First-principles data

Compound, Symmetry, System, Functional, r2SCAN harmonic phonon heat capacity at 298 K [J/(mol K)]
PbGe53, F-43m, element: Pb, "r2SCAN, harmonic, at constant volume", 1242